Computed values

[B3LYP] ZnCr2O4 [Fd-3m]: calculated min. direct gap = 4.69 eV
[DFT-r2SCAN] Ti₅Fe₃ intermetallic [P4/mmm]: elastic stiffness constant C11 = 323 GPa, elastic stiffness constant C12 = 78.4 GPa, elastic stiffness constant C13 = 90.9 GPa, elastic stiffness constant C33 = 280 GPa, elastic stiffness constant C44 = 73.9 GPa, elastic stiffness constant C66 = 58.8 GPa
[DFT-r2SCAN] EuTiSbO₆ [P312]: hull distance = 24 meV per atom, cohesive energy per atom = 5.58 eV per atom, D_calc = 5.97 g/cc, ΔHf (incl. SOC) = -2.641 eV per atom
[DFT-r2SCAN] FrBi(SeO4)2 [R-3]: mean Bader effective charge QB of Fr = 0.94 e, mean Bader effective charge QB of Bi = 2.17 e, mean Bader effective charge QB of Se = 2.96 e, mean Bader effective charge QB of O = -1.13 e
[rVV10] In₅GaSe₃S₃ [P3m1], +2.25% biaxial strain in (0001), no Poisson relaxation: strain-induced change in total energy = 7.768 meV per atom, avg. in-plane stress (+ = tension) = 1.875 GPa
[r2SCAN+U] strontium calcium nickel fluoride (SrCaNiF₆) [P-31c]: bulk modulus B = 67 GPa
[DFT-r2SCAN] Au₄Sn₅Bi intermetallic [Immm]: electric field gradient (EFG) Vzz at bismuth nuclei = 21.5 ×10²¹ V/m², Bi quadrupolar asymmetry parameter ηQ = 0.36, size of the Bi NMR quadrupolar coupling CQ = 220 MHz, highest zero-field quadrupole resonance frequency of the Bi nuclei = 36.2 MHz
[r2SCAN+U] Ba2SrCu2HgO6 [P4/mmm]: nearest-neighbour bond length d(Cu–O) = 1.96 angstrom, nearest-neighbour bond length d(Hg–O) = 1.97 angstrom, nearest-neighbour bond length d(Sr–O) = 2.60 angstrom, nearest-neighbour bond length d(Ba–O) = 2.71 angstrom
[DFT-r2SCAN] copper zirconium fluoride (CuZrF₆) [C2/m]: energy offset ΔE to the next same-spin valence band = 0.85 eV
[r2SCAN+rVV10] La4P3Se [Cmmm]: mean Bader effective charge QB of La = 1.68 e, mean Bader effective charge QB of P = -1.78 e, mean Bader effective charge QB of Se = -1.39 e
[r2SCAN+rVV10] P4/nmm LaCuOSe(101) on P4/mmm Ca3BN3(110): separation work = 0.97 J/m^2, shortest distance across the interface = 1.93 angstrom, potential step due to the interface dipole = 0.17 eV
[DFT-r2SCAN] Sr2Bi2O5 [Pnma], (100) surface, ending in O over Bi: azimuthally averaged tensile surface stress = 0.4 N/m
[HSE06 + SOC] LaCoAl₄ intermetallic [Pmma]: undoped Seebeck coefficient at 300 K in the density-of-states scattering model = 35 uV/K, undoped Seebeck coefficient at 600 K in the density-of-states scattering model = 47 uV/K, undoped Seebeck coefficient at 900 K in the density-of-states scattering model = 54 uV/K
[DD-RSH-CAM] CsSmSiS₄ [P2₁2₁2₁], samarium-on-cesium antisite defect (remark: 4f levels left out): charge-state transition level (+/2+) referenced to the VBM = 2.70 eV, charge-state transition level (+/2+) under the CBM = 1.98 eV, charge-state transition level (0/+) referenced to the VBM = 3.66 eV, charge-state transition level (0/+) under the CBM = 1.01 eV, charge-state transition level (−/0) referenced to the VBM = 4.30 eV, charge-state transition level (−/0) under the CBM = 0.38 eV
[DFT-r2SCAN] strontium calcium manganese sulfide (SrCaMnS₃) [Pnma]: electric field gradient (EFG) Vzz at strontium nuclei = -3.71 ×10²¹ V/m², Sr quadrupolar asymmetry parameter ηQ = 0.04, size of the Sr NMR quadrupolar coupling CQ = 27.4 MHz, highest zero-field quadrupole resonance frequency of the Sr nuclei = 4.56 MHz, electric field gradient (EFG) Vzz at calcium nuclei = -0.82 ×10²¹ V/m², Ca quadrupolar asymmetry parameter ηQ = 0.80
[r2SCAN + SOC] Sr₃Ge₂N₂ [P2₁/m] (remark: The undoped crystal's own electrons and holes change the coefficient by 10 μV/K or more up to 10²¹ per cm³ at 300 K, up to 10²¹ at 600 K and up to 10²¹ at 900 K, and the second set's often at heavier doping and lower temperature too. Those values, of which some even have their sign reversed, hang on the overlap, and on giving electrons and holes the same relaxation time. r2SCAN can close a real gap. HSE06 gives these bands no gap): undoped Seebeck coefficient at 300 K in the density-of-states scattering model = -7 uV/K, undoped Seebeck coefficient at 600 K in the density-of-states scattering model = -14 uV/K, undoped Seebeck coefficient at 900 K in the density-of-states scattering model = -21 uV/K